Computed values

When Zn$_{4}$BeS$_{4}$Te in R3m, rhombohedral is calculated with r2SCAN meta-GGA, the volume of the unit cell (hexagonal axes) is 607.0 Å³ and the number of atoms in the cell is 30.
We ran r²SCAN+rVV10 on Sn$_{2}$Te$_{2}$Se in R$\bar{3}$m, rhombohedral and found that its volume of the unit cell (hexagonal axes, 15 atoms) is 447.1 Å³.
When MoWSe$_{2}$Te$_{2}$ in P3m1, trigonal is calculated with PBE+D3(BJ), the volume of the unit cell is 130.4 Å³ and the number of formula units Z is 1.
We ran MACE-MPA-0 (machine-learned potential) on SnSi$_{3}$C$_{4}$ in P3m1, trigonal and found that its volume of the unit cell is 95.47 Å³ and its number of atoms in the cell is 8.
When ZrCaSiGeO$_{7}$ in P1, triclinic is calculated with r2SCAN meta-GGA, the volume of the unit cell (Z = 1) is 143.2 Å³ and the volume per atom is 13.01 Å³.
We ran PET-OMAD-S (machine-learned potential) on MoTiSi$_{4}$ in C2/m, monoclinic and found that its volume of the unit cell is 331.6 Å³ and its number of atoms in the cell is 24.
When PdSbTe in P3m1, trigonal is calculated with r2SCAN meta-GGA, the volume of the unit cell is 73.95 Å³ and the number of formula units Z is 1.
We ran rigid-ion Morse (force field) on SrZrO3 in Pnma and found that its volume of the unit cell is 280.5 Å³ and its number of formula units Z is 4.
We ran DFT (PBEsol) on IrRh2Co3Ni2 in C2/m and found that its volume of the unit cell is 188.3 Å³, its number of atoms in the cell is 16 and its volume per atom is 11.77 Å³.
When CdZnO2 in I-42d is calculated with HSE06 hybrid DFT, the volume of the unit cell is 222.9 Å³ and the number of formula units Z is 4.
We ran PET-OMAD-S (machine-learned potential) on GeSi7 in R3m and found that its volume of the unit cell (hexagonal axes) is 487.6 Å³ and its number of formula units Z is 3.
When Pt$_{3}$Mo in I4/mmm, tetragonal is calculated with EAM (force field), the volume of the unit cell is 122.8 Å³ and the number of atoms in the cell is 8.
When Ti$_{4}$ScN$_{4}$ in I4/m, tetragonal is calculated with r2SCAN meta-GGA, the volume of the unit cell (18 atoms) is 196.7 Å³.
When Pb$_{2}$GeTa$_{4}$O$_{13}$ in P2$_{1}$, monoclinic is calculated with r2SCAN meta-GGA, the volume of the unit cell is 590.8 Å³, the number of atoms in the cell is 40 and the volume per atom is 14.77 Å³.
When Cs2In3 in I4/mmm is calculated with r2SCAN meta-GGA, the volume of the unit cell is 815.0 Å³ and the number of formula units Z is 4.
We ran r2SCAN meta-GGA on Ni$_{16}$Mn$_{6}$As$_{7}$ in Fm$\bar{3}$m, cubic and found that its volume of the unit cell (Z = 4) is 1429 Å³.
When OsW in Pm$\bar{3}$m, cubic is calculated with r2SCAN meta-GGA, the volume of the unit cell (2 atoms) is 30.30 Å³.
When AuPbAs in P3m1 is calculated with HSE06 hybrid DFT, the volume of the unit cell is 72.99 Å³ and the number of atoms in the cell is 3.
When VCaSrO$_{4}$ in I4mm, tetragonal is calculated with DFT-LDA, the volume of the unit cell is 166.4 Å³ and the number of atoms in the cell is 14.
When Mo3AsP2 in P-6m2 is calculated with PET-OMat-S (machine-learned potential), the volume of the unit cell is 90.46 Å³, the number of formula units Z is 1 and the volume per atom is 15.08 Å³.
We ran r²SCAN+rVV10 on Fr2VSe2S in C2/m and found that its volume of the unit cell is 888.0 Å³, its number of atoms in the cell is 24 and its volume per atom is 37.00 Å³.
We ran SevenNet-0 (machine-learned potential) on Ga$_{3}$ScO$_{6}$ in R3, rhombohedral and found that its volume of the unit cell (hexagonal axes) is 315.8 Å³, its number of atoms in the cell is 30 and its volume per atom is 10.53 Å³.
We ran r2SCAN meta-GGA on Pd$_{8}$MnTa$_{2}$ in C2/m, monoclinic and found that its volume of the unit cell (Z = 2) is 339.5 Å³.
We ran r2SCAN meta-GGA on Pd$_{9}$Co in P4/mmm, tetragonal and found that its volume of the unit cell (10 atoms) is 146.0 Å³.
We ran r2SCAN meta-GGA on RbTa(AsO4)2 in C2/m and found that its volume of the unit cell is 403.2 Å³ and its number of atoms in the cell is 24.
We ran optB88-vdW on alpha-PbO2-type SnO2 in Pbcn and found that its volume of the unit cell is 147.0 Å³ and its number of formula units Z is 4.
We ran DFT-LDA on Ni$_{2}$InSi$_{2}$ in I4/mmm, tetragonal and found that its volume of the unit cell (10 atoms) is 141.8 Å³.
We ran r2SCAN meta-GGA on ZnTiZr$_{4}$ in P4/mmm, tetragonal and found that its volume of the unit cell (6 atoms) is 124.4 Å³ and its volume per atom is 20.73 Å³.
We ran DFT (PBE) on rh-In$_{2}$O$_{3}$ and found that its volume of the unit cell (hexagonal axes) is 395.2 Å³ and its number of atoms in the cell is 30.
We ran HSE06 hybrid DFT on matlockite (PbFCl) in P4/nmm and found that its volume of the unit cell is 124.2 Å³ and its number of formula units Z is 2.
When BeCdSe2 in P-4m2 is calculated with r2SCAN meta-GGA, the volume of the unit cell is 90.08 Å³, the number of atoms in the cell is 4 and the volume per atom is 22.52 Å³.
We ran r²SCAN+U on AgMnF3 in Pmn21 and found that its volume of the unit cell (Z = 2) is 141.1 Å³.